crystal	symmetry	functional	result
NaCoRhF6	P312	r²SCAN+U shifted to the HSE06 gap	refractive index at 589 nm (E ⊥ c) 1.61; index of refraction along c at a wavelength of 589 nm 1.54
C₁₁H₂₀N₂O₄	P1̄	r²SCAN+rVV10 shifted to the HSE06 gap	index of refraction at 589 nm along a principal axis tilted 42° from b 1.63; 589 nm refractive index along an indicatrix axis inclined at 25° to a 1.64; index of refraction at 589 nm for light polarized 31° from the c-axis 1.66